interface of BaxCa1−xZrO3 (x = 0.5) with YScO3 on a (001) SrSnO3 substrate by a dielectric-dependent hybrid+SOC (remark: this method failed a lab check: barrier for electrons) → electron barrier from the first layer into the second 1.530 eV
CdSe/Cd0.4375Mg0.5625S0.4375Se0.125Te0.4375 on CdSe0.5Te0.5(001) by HSE06+SOC → electron barrier from the first layer into the second 0.829 eV, hole barrier from the first layer into the second -0.0141 eV, calculated first layer's gap 1.24 eV, calculated second layer's gap 2.05 eV
interface of ZnxCd1−xSe (x = 0.375) with ZnxMg1−xSe (x = 0.25) on a (001) InP substrate by HSE06+SOC → electron barrier from the first layer into the second 0.847 eV, hole barrier from the first layer into the second 0.643 eV, calculated first layer's gap 1.62 eV, calculated second layer's gap 3.11 eV
In0.375Ga0.625Sb/InAs0.75Sb0.25 on In0.375Ga0.625Sb(001) by HSE06+SOC (remark: a layer has next to no gap) → electron barrier from the first layer into the second -0.599 eV, hole barrier from the first layer into the second 0.308 eV, calculated first layer's gap 0.252 eV, calculated second layer's gap -0.038 eV
interface of InxAl1−xP (x = 0.75) with InP on a (001) InP substrate by HSE06+SOC → electron barrier from the first layer into the second -0.330 eV, hole barrier from the first layer into the second -0.044 eV, calculated first layer's gap 1.759 eV, calculated second layer's gap 1.384 eV
interface of In0.25Al0.75As0.6875Sb0.3125 with InxAl1−xAs (x = 0.4375) on a (001) In0.5Al0.5As substrate by HSE06+SOC → electron barrier from the first layer into the second -0.336 eV, hole barrier from the first layer into the second 0.308 eV, calculated first layer's gap 1.572 eV, calculated second layer's gap 1.544 eV
AgSbO3/SrZr0.5Ge0.5O3 on SrTiO3(001) by a dielectric-dependent hybrid+SOC (remark: this method failed a lab check: barrier for electrons) → electron barrier from the first layer into the second 4.674 eV
interface of GaAs with Al0.9375Ga0.0625As0.5625P0.4375 on a (001) GaAs substrate by HSE06+SOC → electron barrier from the first layer into the second -0.086 eV, hole barrier from the first layer into the second 0.696 eV, calculated first layer's gap 1.304 eV, calculated second layer's gap 1.914 eV
interface of Ge with Si1−xGex (x = 0.5) on a (001) Si0.25Ge0.75 substrate by HSE06+SOC → electron barrier from the first layer into the second -0.293 eV, hole barrier from the first layer into the second 0.415 eV, calculated first layer's gap 0.704 eV, calculated second layer's gap 0.826 eV
interface of In0.125Ga0.875As0.6875Sb0.3125 with AlAs on a (001) GaAs substrate by HSE06+SOC → electron barrier from the first layer into the second 0.112 eV, hole barrier from the first layer into the second 1.11 eV, calculated first layer's gap 0.745 eV, calculated second layer's gap 1.97 eV
AgTaO3/PbSn0.75Ti0.25O3 on PrScO3(001) by a dielectric-dependent hybrid+SOC (remark: this method failed a lab check: barrier for electrons) → electron barrier from the first layer into the second 0.236 eV
interface of BaZrO3 with Sr0.5Pb0.5Hf0.75Sn0.25O3 on a (001) LaInO3 substrate by a dielectric-dependent hybrid+SOC (remark: this method failed a lab check: barrier for electrons) → electron barrier from the first layer into the second 0.108 eV